Calculated properties

Li4Fe4As3Bi [P4mm] was studied in PBEsol, where its volume of the unit cell (Z = 1) equals 181.5 Å³.
HfTiRh2As2 [P-4m2] was studied in r2SCAN, where its volume of the unit cell equals 105.5 Å³ and its number of formula units Z equals 1.
LaYSc₂O₆ [P3̄m1] was studied in MACE-MPA-0 (machine-learned potential), where its unit cell volume (10 atoms) equals 145.4 Å³ and its volume per atom equals 14.54 Å³.
Within r2SCAN+rVV10, Hf₂ZrSnSe₆S₂ [C2] is found to have a unit cell volume (Z = 2) of 601.6 Å³ and a volume per atom of 25.07 Å³.
Within PBE, Li₂TiMoO₆ [Pmm2] is found to have a cell volume V (Z = 1) of 126.3 Å³ and a volume per atom of 12.63 Å³.
Within HSE06+D3, BiSe₂ [C2/m] is found to have a volume of the conventional unit cell of 334.1 Å³ and a number of formula units Z of 4.
Within r2SCAN+rVV10, CuPtSe₂ [C2/m] is found to have a unit cell volume of 305.1 Å³ and a number of formula units Z of 4.
CdAsP [Pna2₁] was studied in HSE06, where its cell volume equals 304.7 Å³ and its number of atoms in the cell equals 12.